First-principles data

compound, symmetry, method, result
InGa2PAs2, I-4m2, PET-OMat-S (machine-learned potential), unit cell volume 295.2 Å³; number of formula units Z 2
WNb2TiN4, P3m1, DFT (r2SCAN), unit cell volume (Z = 1) 83.13 Å³; volume per atom 10.39 Å³
Al3AuMg3Si2, P-62m, PET-OMat-S (machine-learned potential), unit cell volume (9 atoms) 161.0 Å³
Bi2Sn3In2, Pnnm, r2SCAN+rVV10, unit cell volume (14 atoms) 400.0 Å³
SnThK2Se3S, Pm, DFT (r2SCAN), unit cell volume 244.4 Å³; number of atoms in the cell 8
GaPbCsCl6, P312, DFT (PBEsol), unit cell volume (Z = 1) 308.9 Å³
AuPtMg2, P4/mmm, DFT (r2SCAN), unit cell volume (4 atoms) 65.88 Å³
BeOHF, P2_12_12_1, r2SCAN+rVV10, unit cell volume 126.2 Å³; number of formula units Z 4
HgCa2N2, I4/mmm, DFT (r2SCAN), unit cell volume 170.8 Å³; number of atoms in the cell 10
PbSi5, P3m1, DFT (r2SCAN), unit cell volume (Z = 1) 137.3 Å³
fcc Pt, -, revTPSS, unit cell volume (4 atoms) 60.07 Å³
scheelite-type BaWO4, I41/a, DFT (PBE), unit cell volume 416.6 Å³; number of formula units Z 4
AuCu7, P-6m2, DFT (r2SCAN), unit cell volume 98.83 Å³; number of formula units Z 1
NiHfGe, P6_3mc, r2SCAN+rVV10, unit cell volume (Z = 2) 92.03 Å³
ThLaB4C4, P4/m, DFT (r2SCAN), unit cell volume 113.5 Å³; number of formula units Z 1; volume per atom 11.35 Å³
SnMnBaF6, P3, r2SCAN+U, unit cell volume 139.8 Å³; number of formula units Z 1